Calculated properties

At the r²SCAN level, Ta8Zn intermetallic (I4/mmm) shows an energy above the convex hull of 51 meV atom⁻¹, an energy of cohesion of 7.22 eV per atom, a DOS(EF) of 0.89 per eV per atom, a Sommerfeld parameter γ from the bare DOS at EF of 18.90 mJ/(mol K²), a crystallographic density Dx of 15.82 g/cc and a heat of formation with spin-orbit effects included of 0.010 eV per atom.